Computed values

An interstitial nitrogen atom in PbTe3 (space group P4/mmm) was studied in r2SCAN+rVV10, where its N binding energy (one added atom) equals -2.17 eV, its change in cell volume induced by one extra nitrogen atom equals 76.5 Å3 and its change in total magnetic moment of the cell on adding one N atom equals 0.00 μB.

Within r²SCAN, interstitial N in Cu7Si (space group Fm-3m) (remark: sensitive to the k-mesh) is found to have a N binding energy (one added atom) of -1.49 eV.